Computed values

crystal	space group	case	theory	remark	result
half-Heusler titanium nickel tin	-	hole carriers	HSE06 + spin-orbit coupling	-	Seebeck coefficient at 900 K (doping 1e+18 per cm³) -90 μV/K; Seebeck coefficient at 900 K (doping 1e+19 per cm³) 105 μV/K; Seebeck coefficient at 900 K (doping 1e+20 per cm³) 366 μV/K; Seebeck coefficient at 900 K (doping 1e+21 per cm³) 191 μV/K
AgO₂Y	#194	hole carriers	r²SCAN + spin-orbit coupling	-	Seebeck coefficient at 900 K (doping 1e+18 per cm³) 868 μV/K; Seebeck coefficient at 900 K (doping 1e+19 per cm³) 669 μV/K; Seebeck coefficient at 900 K (doping 1e+20 per cm³) 471 μV/K; Seebeck coefficient at 900 K (doping 1e+21 per cm³) 271 μV/K
SrCaZnSb2	Cmc21	holes	r²SCAN + spin-orbit coupling	The undoped crystal's own electrons and holes change the coefficient by 10 μV/K or more up to 10¹⁹ per cm³ at 600 K and up to 10¹⁹ at 900 K, and the second set's often at heavier doping and lower temperature too. Those values, of which some even have their sign reversed, hang on the gap, and on giving electrons and holes the same relaxation time. r2SCAN usually makes a gap too narrow. HSE06 gives these bands a gap of 0.42 eV	Seebeck coefficient at 900 K (doping 1e+18 per cm³) -15 μV/K; Seebeck coefficient at 900 K (doping 1e+19 per cm³) 147 μV/K; Seebeck coefficient at 900 K (doping 1e+20 per cm³) 165 μV/K
CsCuSe₃Zr	#63	CB electrons	r²SCAN + spin-orbit coupling	The undoped crystal's own electrons and holes change the coefficient by 10 μV/K or more up to 10¹⁹ per cm³ at 600 K and up to 10²⁰ at 900 K, and the second set's often at heavier doping and lower temperature too. Those values hang on the gap, and on giving electrons and holes the same relaxation time. r2SCAN usually makes a gap too narrow. HSE06 gives these bands a gap of 0.95 eV	Seebeck coefficient at 900 K (doping 1e+19 per cm³) -172 μV/K; Seebeck coefficient at 900 K (doping 1e+20 per cm³) -302 μV/K; Seebeck coefficient at 900 K (doping 1e+21 per cm³) -111 μV/K
Ag₃F₇Ti	#160	CB electrons	r²SCAN + spin-orbit coupling	-	Seebeck coefficient at 900 K (doping 1e+18 per cm³) -594 μV/K; Seebeck coefficient at 900 K (doping 1e+19 per cm³) -396 μV/K; Seebeck coefficient at 900 K (doping 1e+20 per cm³) -206 μV/K; Seebeck coefficient at 900 K (doping 1e+21 per cm³) -63 μV/K
Ba₄N₄V	#2	CB electrons	HSE06 + spin-orbit coupling	-	Seebeck coefficient at 900 K (doping 1e+18 per cm³) -4 μV/K; Seebeck coefficient at 900 K (doping 1e+19 per cm³) -40 μV/K; Seebeck coefficient at 900 K (doping 1e+20 per cm³) -222 μV/K; Seebeck coefficient at 900 K (doping 1e+21 per cm³) -124 μV/K
Ba3Te2Se	P-3m1	electrons	r²SCAN + spin-orbit coupling	-	Seebeck coefficient at 900 K (doping 1e+18 per cm³) -635 μV/K; Seebeck coefficient at 900 K (doping 1e+19 per cm³) -437 μV/K; Seebeck coefficient at 900 K (doping 1e+20 per cm³) -244 μV/K; Seebeck coefficient at 900 K (doping 1e+21 per cm³) -82 μV/K
FeAs₂ (iron diarsenide)	#58	hole carriers	HSE06 + spin-orbit coupling	-	Seebeck coefficient at 900 K (doping 1e+18 per cm³) 704 μV/K; Seebeck coefficient at 900 K (doping 1e+19 per cm³) 513 μV/K; Seebeck coefficient at 900 K (doping 1e+20 per cm³) 324 μV/K
S₄Te₃Y₄	#12	CB electrons	r²SCAN + spin-orbit coupling	-	Seebeck coefficient at 900 K (doping 1e+18 per cm³) -712 μV/K; Seebeck coefficient at 900 K (doping 1e+19 per cm³) -513 μV/K; Seebeck coefficient at 900 K (doping 1e+20 per cm³) -315 μV/K; Seebeck coefficient at 900 K (doping 1e+21 per cm³) -112 μV/K
Al₃Cs₂F₁₂Li	#166	CB electrons	HSE06 + spin-orbit coupling	-	Seebeck coefficient at 900 K (doping 1e+18 per cm³) -547 μV/K; Seebeck coefficient at 900 K (doping 1e+19 per cm³) -350 μV/K; Seebeck coefficient at 900 K (doping 1e+20 per cm³) -166 μV/K
BaGaO₇ScZn₃	#186	CB electrons	HSE06 + spin-orbit coupling	-	Seebeck coefficient at 900 K (doping 1e+18 per cm³) -503 μV/K; Seebeck coefficient at 900 K (doping 1e+19 per cm³) -308 μV/K; Seebeck coefficient at 900 K (doping 1e+20 per cm³) -134 μV/K
Sr2IrNbO6	C2/m	holes	HSE06 + spin-orbit coupling	-	Seebeck coefficient at 900 K (doping 1e+18 per cm³) 831 μV/K; Seebeck coefficient at 900 K (doping 1e+19 per cm³) 633 μV/K; Seebeck coefficient at 900 K (doping 1e+20 per cm³) 434 μV/K; Seebeck coefficient at 900 K (doping 1e+21 per cm³) 236 μV/K